First-principles data

formula, symmetry, functional, result
Ni3Ga3Al, #142, r²SCAN, volume of the unit cell 1454 Å³; number of formula units Z 16; volume per atom 12.98 Å³
W2MoO9, #65, GGA-PBE, volume of the unit cell (Z = 2) 364.1 Å³
Bi4N3F3, #12, SevenNet-0 (machine-learned potential), volume of the unit cell (Z = 2) 352.6 Å³
Mg6PdAu5, #71, r²SCAN, volume of the unit cell (24 atoms) 412.1 Å³
silver gallium oxide, #65, GGA-PBE, volume of the unit cell (16 atoms) 244.0 Å³
PtCuGa6, #187, PET-OMat-S (machine-learned potential), volume of the unit cell 141.1 Å³; number of formula units Z 1
SnZn4Se2Te3, #160, GGA-PBEsol, volume of the unit cell (hexagonal axes) 753.7 Å³; number of formula units Z 3; volume per atom 25.12 Å³
Li4Zn4AsP3, #215, DFT-LDA, volume of the unit cell 180.1 Å³; number of formula units Z 1
Sn, Fm-3m, GGA-PBEsol, volume of the unit cell (4 atoms) 105.7 Å³
GaAlAs2, #156, GGA-PBE, volume of the unit cell 94.64 Å³; number of formula units Z 1
HfFeRhAl, #216, GGA-PBEsol, volume of the unit cell 226.2 Å³; number of formula units Z 4
FeIn3, #136, PET-OMat-S (machine-learned potential), volume of the unit cell 339.8 Å³; number of formula units Z 4